Calculated properties

H3IrMg2 (#69) by linear response in r2SCAN => r2SCAN electron-phonon coupling strength 0.24